Calculated properties

formula; space group; theory; remark; result
cubic Zn7MgSe8; F-43m; r2SCAN; signs depend on the cell's orientation; piezoelectric strain coefficient (d14) 0.8 pC/N
cubic AlGa7Sb8; F-43m; r2SCAN+rVV10 and r2SCAN; signs depend on the cell's orientation; piezoelectric strain coefficient (d14) 4.6 pC/N
triclinic MnVP4O14; P1; r2SCAN+U and HSE06; signs depend on the cell's orientation; "piezoelectric strain coefficient (d31) -1.3 pC/N; piezoelectric strain coefficient (d32) -0.4 pC/N; piezoelectric strain coefficient (d33) -0.1 pC/N; piezoelectric strain coefficient (d34) -0.5 pC/N; piezoelectric strain coefficient (d35) 1.8 pC/N; piezoelectric strain coefficient (d36) 0.5 pC/N"
rhombohedral SnCr2ZnO6; R3; r2SCAN+U and HSE06; signs depend on the cell's orientation; "piezoelectric strain coefficient (d11) 0.6 pC/N; piezoelectric strain coefficient (d14) -0.9 pC/N; piezoelectric strain coefficient (d15) -2.9 pC/N; piezoelectric strain coefficient (d22) -1.3 pC/N; piezoelectric strain coefficient (d31) -1.5 pC/N; piezoelectric strain coefficient (d33) 3.6 pC/N"
tetragonal MnZnO2; I-42d; r2SCAN+U and HSE06; signs depend on the cell's orientation; "piezoelectric strain coefficient (d14) 13.8 pC/N; piezoelectric strain coefficient (d36) 16.2 pC/N"
cubic CaSrBaSeO6; F-43m; r2SCAN; signs depend on the cell's orientation; piezoelectric strain coefficient (d14) -14.3 pC/N
half-Heusler BiMgLi; -; r2SCAN+rVV10 and r2SCAN; signs depend on the cell's orientation; piezoelectric strain coefficient (d14) 1.1 pC/N
ZnInGaTe3S; P1; r2SCAN+rVV10 and r2SCAN; signs depend on the cell's orientation; "piezoelectric strain coefficient (d11) -1.2 pC/N; piezoelectric strain coefficient (d12) 0.9 pC/N; piezoelectric strain coefficient (d13) 0.2 pC/N; piezoelectric strain coefficient (d14) 3.0 pC/N; piezoelectric strain coefficient (d15) -0.4 pC/N; piezoelectric strain coefficient (d16) 0.5 pC/N"
monoclinic CrAl3O6; Pc; r2SCAN+U and HSE06; signs depend on the cell's orientation; "piezoelectric strain coefficient (d11) 0.8 pC/N; piezoelectric strain coefficient (d12) 0.8 pC/N; piezoelectric strain coefficient (d13) -0.6 pC/N; piezoelectric strain coefficient (d15) 0.4 pC/N; piezoelectric strain coefficient (d24) -0.3 pC/N; piezoelectric strain coefficient (d26) 2.3 pC/N"